Simulation summary

alpha-bismuth(III) telluride / r²SCAN+D3 / highest phonon at Γ with LO-TO splitting: 146 cm⁻¹
P42/mnm RuO2(100) on I41/a CaWO4(001) / r²SCAN+rVV10 with HSE06 band edges (remark: this method failed a lab check: a barrier's change between two metals on one substrate) / electron barrier: 2.81 eV / hole barrier: 2.77 eV
NbFeOsAl (No. 216), Mössbauer hyperfine parameters of 57Fe / r²SCAN / isomer shift against α-iron (Fe): 0.24 mm/s / quadrupole splitting (Fe): 0.00 mm/s
LuPd4In (No. 216) / HSE / bulk modulus: 132 GPa
LaY3Al2 (Pmc21) / r²SCAN / theoretical band gap: 0.00 eV
CrVO4-type VPO4 (Cmcm) / r²SCAN+U / magnetic moment: 0.00 μB per atom
SrY2O (No. 166) / r²SCANh / magnetic moment: 0.00 μB per atom
zinc-blende SiGe (F-43m), P on Si's site next to a vacancy of Si, an ordered alloy / r²SCAN (remark: P_Si–v_Si can rearrange into a lower defect; P_Si(+1) can rearrange into a lower defect) / binding energy (positive if they attract) (P_Si(+1) + v_Si(-1) → P_Si–v_Si(0)): 0.43 eV
ZrPtS4 (C2/m) / TASK (remark: doubtful) / hole mass (harmonic mean over directions): 1.054 m_e
Sc3Pd2Ga3Si (No. 189) / TM (remark: doubtful) / density of states within about 0.2 eV of the Fermi level: 0.369 states/eV per atom
wurtz-stannite Li2CdGeS4 / r²SCAN shifted to the HSE06 gap / onset of direct absorption at 1 per μm: 3.55 eV / theoretical onset above band gap: 0.09 eV / onset of direct absorption at 10 per μm: 4.20 eV / direct absorption at 589 nm: 0.00 per μm / efficiency of an ideal solar cell 0.5 μm thick by direct absorption: 1.1 %
Sr2GaSiP (P21/m), C on P's site / HSE / transition level above valence band (0/-1): 0.27 eV / transition level below conduction band (0/-1): 0.18 eV